Calculated properties

According to r2SCAN+U shifted to the HSE06 gap, LiCo2O4 (P2/m) has an index of refraction at 589 nm almost perpendicular to the ab-plane of 2.33, a refractive index along the b axis at 589 nm of 2.90 and an index of refraction at 4° to the a-axis for a wavelength of 589 nm of 2.91.

According to r2SCAN+U+rVV10 shifted to the HSE06 gap, monoclinic K2Mo2O5(C2O4)2·2H2O (#14) has a n (λ = 589 nm, E at 38° to c) of 1.69, a refractive index along the b axis at 589 nm of 1.82 and an index of refraction at 42° to the a-axis for a wavelength of 589 nm of 1.90.

According to r2SCAN shifted to the HSE06 gap, aragonite-type PrBO3 has a refractive index at 589 nm for light polarized along a of 1.81, a refractive index along the b axis at 589 nm of 1.89 and a refractive index at 589 nm for light polarized along c of 1.89.

At the r2SCAN+rVV10 shifted to the HSE06 gap level, rhombohedral InSr2NaCl6 (#146) shows a real part of the refractive index at 589 nm with the electric field perpendicular to c of 1.77 and a refractive index at 589 nm for light polarized along c of 1.76.

At the r2SCAN+rVV10 shifted to the HSE06 gap level, monoclinic Ag2Ba2TeSe2 (#12) shows an index of refraction at 42° to the a-axis for a wavelength of 589 nm of 2.81, a refractive index along the b axis at 589 nm of 2.87 and a n (λ = 589 nm, E at 23° to c) of 3.13.

According to r2SCAN shifted to the HSE06 gap, Rb2TeO4 (Ama2) has a refractive index at 589 nm for light polarized along a of 1.63, a refractive index along the b axis at 589 nm of 1.64 and a refractive index at 589 nm for light polarized along c of 1.64.

According to r2SCAN+rVV10 shifted to the HSE06 gap, KBaScCl6 (P-31c) has a real part of the refractive index at 589 nm with the electric field perpendicular to c of 1.70 and a refractive index at 589 nm for light polarized along c of 1.68.

At the r2SCAN+rVV10 shifted to the HSE06 gap level, orthorhombic AlYTe3 (#40) shows a refractive index at 589 nm for light polarized along a of 3.19, a refractive index along the b axis at 589 nm of 2.88 and a refractive index at 589 nm for light polarized along c of 3.19.

At the r2SCAN shifted to the HSE06 gap + spin-orbit coupling level, K2Pb(CO3)2 (R-3m) shows a real part of the refractive index at 589 nm with the electric field perpendicular to c of 1.83 and a refractive index at 589 nm for light polarized along c of 1.66.

At the r2SCAN shifted to the HSE06 gap level, Cu2Ga2Se3S (C2) shows a refractive index at 589 nm for light polarized almost perpendicular to the bc plane of 3.06, a n (λ = 589 nm, E at 5° to c) of 3.12 and a refractive index along the b axis at 589 nm of 3.12.

At the r2SCAN shifted to the HSE06 gap level, monoclinic Hg2Rb2TeO6 (#12) shows a n (λ = 589 nm, E at 11° to c) of 1.89, an index of refraction at 11° to the a-axis for a wavelength of 589 nm of 2.05 and a refractive index along the b axis at 589 nm of 2.09.

According to r2SCAN+rVV10 shifted to the HSE06 gap, monoclinic C10H8N4O6V (#4) has an index of refraction at 589 nm almost perpendicular to the ab-plane of 1.74, an index of refraction at 4° to the a-axis for a wavelength of 589 nm of 1.83 and a refractive index along the b axis at 589 nm of 1.93.